{"formula": "monoclinic copper(II) fluoride", "experiment": "formation enthalpy -542.7 kJ/mol (298 K)", "xc": "r²SCAN+rVV10", "formation energy per atom [eV/atom]": -1.85}
{"formula": "Gd3In", "sg": "Pm-3m", "xc": "r²SCAN", "average volume of gadolinium atoms by Bader partitioning [Å^3]": 25.3, "average volume of indium atoms by Bader partitioning [Å^3]": 40.7}